Computed values

MnS (space group No. 166) / PBE+rVV10L+U / net moment: 0.00 μB/formula unit